First-principles data

Li5Pd2 (space group Ibam) by DFT-r2SCAN -> volume of the conventional unit cell (Z = 4) 426.4 Å³
Pb₂TiRuO₆ (space group I4/m) by SevenNet-0 (machine-learned potential) -> volume of the conventional unit cell (20 atoms) 250.8 Å³